Calculated properties

r2SCAN meta-GGA predicts that a dilute Al solute in TiW in Fd-3m (remark: it replaces Ti; with a chemical potential of 0.0 eV for the replaced atom) has a solution energy relative to the elemental solute of -0.67 eV.

r²SCAN with spin–orbit coupling predicts that free holes in half-Heusler HoNiBi (remark: The undoped crystal's own electrons and holes change the coefficient by 10 μV/K or more up to 10¹⁸ per cm³ at 300 K, up to 10¹⁹ at 600 K and up to 10²⁰ at 900 K, and the second set's often at heavier doping and lower temperature too. Those values, of which some even have their sign reversed, hang on the gap, and on giving electrons and holes the same relaxation time. In the DFT code and without spin-orbit coupling, HSE06 gives these bands a gap of 0.30 eV) has a largest ratio of power factor to scattering time at 300 K of 5.8 ×10¹⁰ W/(m K² s), a largest ratio of power factor to scattering time at 600 K of 16 ×10¹⁰ W/(m K² s) and a largest ratio of power factor to scattering time at 900 K of 30 ×10¹⁰ W/(m K² s).

r2SCAN meta-GGA predicts that YSc5In3 in P6_3/mcm has a formation energy of -0.5 eV/atom.

r²SCAN with spin–orbit coupling predicts that electrons in TlC3H2S in P-1 has a peak τ-scaled power factor σS²/τ at 300 K under the constraint abs(S) ≥ 100 μV K⁻¹ of 9.9 ×10¹⁰ W/(m K² s).

HSE06 hybrid DFT predicts that NaBaCrF6 in P312 has a calculated direct band gap of 5.99 eV.

r²SCAN+rVV10 predicts that CdTeBr6 in C2/m has a conduction-band effective mass 17° off the bc-plane normal of 1.0 m_e, an electron effective mass at 17° from the c axis of 1.2 m_e and a m_e* along b of 3.6 m_e.

r2SCAN meta-GGA gives Mg8IrCu2 in C2/m a density of states at the Fermi level with spin-orbit coupling of 0.34 per eV per atom and an E_coh with spin-orbit coupling of 2.65 eV/atom.

r2SCAN meta-GGA gives CaAu2Ge in Pnma a N(E_F) of 0.44 per eV per atom.

r²SCAN+D3(BJ)-ATM+SOC gives La2Pd2GeAs in P-6m2 (at 2 GPa) an electronic DOS in a window of about ±0.2 eV centered on the Fermi energy of 0.548 states/eV per atom.

HSE06 hybrid DFT gives NbNiCo4 in F-43m (with the lattice vectors of NbRhCo4) (remark: doubtful: the run may have ended in a false, metastable or unconverged electronic or spin state) a frequency of the lowest Γ-point optical mode (negative values denote imaginary frequencies) of -217.5 cm^-1.

r2SCAN meta-GGA predicts that BaMnO2 in C2/c has a maximum on-site magnetic moment of 3.60 Bohr magnetons, a saturation magnetic polarisation J_s of 0.00 T and a min(E_non-FM) − E_FM of -72 meV per magnetic atom.

r²SCAN+rVV10 predicts that C10H16ClN3O3 in P-1 has a formation energy of -0.3 eV/atom.

HSE06 hybrid DFT gives Pm2ScRhO6 in P2_1/c (remark: 4f levels left out) a calculated VBM–CBM gap of 3.6 eV.

r2SCAN meta-GGA gives Gd11Y5O24 in C2 (at 600 K) a lattice thermal conductivity (k_L) of 4.8 W/m·K, a lattice contribution to thermal conductivity in the isotopically pure limit of 4.8 W/m·K, a phonon thermal conductivity κ_ph in grains of size 100 nm of 3.1 W/m·K, a phononic thermal diffusivity of 1.9 mm²/s, an isochoric heat capacity per unit volume of 2.54 MJ/(m³ K) and an anharmonic linewidth/frequency (heat-capacity-weighted, %) of 3.3.

r2SCAN meta-GGA predicts that HfTiNb4 in P-1 has an unscreened Drude plasma energy of 5.32 eV, a minimum unscreened plasma energy over polarizations of 4.45 eV, a lowest plasmon energy ħω_pl of 12.90 eV, a −ε′/ε″ (633 nm) of 0.53, an absorptance averaged over the solar spectrum in the opaque limit of 32 % and a luminous transmittance of a 10 nm thick film of 24 %.

r²SCAN+rVV10 with HSE06 band edges predicts that a hexagonal La(0001) contact to rhombohedral RbTbSe2(0001) (remark: this method failed a lab check: a barrier's change between two metals on one substrate; 4f levels left out) has an electron Schottky barrier of 2.44 eV and a hole Schottky barrier of 0.10 eV.

DFT (PBEsol) predicts that Co2Ni in P-3m1 has a current-weighted MFP at 300 K of 69 nm and a current polarization (j_maj − j_min)/(j_maj + j_min) of 88 %.

r²SCAN with HSE06 band edges gives Ni on the Pt site (NiPt) in β-PtO2 (remark: further charges may be stable) an E(0/1-) - E_VBM of 1.01 eV, an E_CBM - E(0/1-) of 1.03 eV, an E(1-/2-) - E_VBM of 1.43 eV and an E_CBM - E(1-/2-) of 0.61 eV.

r²SCAN+rVV10 gives the ferroelectric orthorhombic HfO2(100)/orthorhombic MgTi2O5(110) interface an interface separation energy of 1.58 J m⁻², a d_min (film–substrate) of 1.88 angstrom and an interfacial dipole energy of 1.13 eV.

Ziman's formula (on r²SCAN's electron-phonon coupling, with PBEsol's spin-orbit correction) gives Ta4SnC2 in Cmcm a (1/ρ)(dρ/dT) of the phonon-limited resistivity at 300 K in r2SCAN with any SOC correction of 0.372 % per K.

r²SCAN+rVV10 predicts that the orthorhombic CaZrO3(010)/fcc Pd(100) interface (remark: an idealized interface; this method failed its lab check) has a clamped-ion inverse interface capacitance of -1.9 m²/F and a clamped-ion EOT penalty of -0.7 angstrom.

r2SCAN meta-GGA gives Ag2Mg2F7 in Fd-3m an unscreened Drude plasma energy of 0.46 eV, a lowest plasmon energy ħω_pl of 0.97 eV, an energy width of the transparent range above the plasmon of 0.69 eV, an absorptance averaged over the solar spectrum in the opaque limit of 91 %, a luminous transmittance of a 10 nm thick film of 95 % and an avg. Im ε_inter for λ from 800 to 2500 nm of 0.77.

r2SCAN meta-GGA predicts that a ScNi/GaN(000-1) Schottky junction has an interfacial energy γ of 0.03 J m⁻².

r2SCAN meta-GGA gives Ni4Al in I4/m a site-projected magnetic moment of Ni of 0.43 Bohr magnetons.

r2SCAN meta-GGA predicts that K2BeO2 in P2_1/c has a conduction-band effective mass at 4° from the normal to the (001) plane of 0.45 m_e, a m_e* along b of 0.48 m_e and an electron effective mass at 4° from the a axis of 0.53 m_e.

r2SCAN meta-GGA gives Sc5ZrCu4 in P4/mmm an intraband plasma frequency of 3.51 eV, a root-mean-square Fermi velocity of 3.37 ×10⁵ m/s, a bulk resistivity × electron mean free path of 14.8 ×10⁻¹⁶ Ω m², an ω_p,min of 2.32 eV, a maximum plasma energy ħω_p of 3.98 eV and a resistivity–mean free path product along the best axis of 12.0 ×10⁻¹⁶ Ω m².

HSE06 hybrid DFT gives C10H16Br6In2P2 in Pm a calculated VBM–CBM gap of 4.5 eV.

r2SCAN meta-GGA predicts that MgPd4Pt2 in C2/m has an imaginary part of the dielectric constant due to interband transitions at 3 eV of 11 and an imaginary part of the dielectric constant due to interband transitions at 5 eV of 4.6.

r2SCAN meta-GGA gives YNi2Ge in Pnma a L* (CIELAB colour) of 80, an a* (CIELAB colour) of -1, a yellowness (b*) of 9 and a chroma C* of 9.

r2SCAN meta-GGA gives NaBa3RuO6 in R-3c a shear elastic modulus of 45.5 GPa, a modulus of elasticity in tension of 118 GPa, a lateral contraction ratio ν of 0.29, a density of 5.95 g/cc, a bulk modulus B of 93.2 GPa and an elastic anisotropy index Aᵁ of 0.10.

r2SCAN meta-GGA predicts that KH2PO4 in P2/c has a hole effective mass at 12° from the a axis of 17 m_e.

r²SCAN+U+rVV10 predicts that KCuPuBr6 in C2/c has a partial DOS of Cu 3d states at E_F per eV and Cu atom of 1.23, a partial DOS of Pu 6d states at E_F per eV and Pu atom of 0.024, a partial DOS of Pu 5f states at E_F per eV and Pu atom of 2.48 and a partial DOS of Br 4p states at E_F per eV and Br atom of 0.22.